zinc gallium chromium sulfide (Zn3Ga2Cr12S24) (I-4m2, #119), at 600 K
functional: DFT-r2SCAN
phonon frequency below which 50% of the heat is carried: 58 cm^-1
phonon frequency below which 90% of the heat is carried: 96 cm^-1

hafnium zirconium oxide (HfZrO4) (P-4m2, #115), Al_Zr defect
functional: r2SCAN with HSE06 band edges
(+/-) thermodynamic transition level above the valence band edge: 1.32 eV
(+/-) thermodynamic transition level below the conduction band edge: 4.64 eV

cesium vanadium telluride (Cs2VTe3) (Cmcm, #63)
functional: r2SCAN+rVV10
electron effective mass me* along the c direction: 0.62 m0
conduction-band effective mass along a: 23 m0
electron effective mass along the b axis: 39 m0

CdAlSbTe(11-20) (R3m, #160)
functional: DFT-r2SCAN
VBM depth below vacuum: 5.29 eV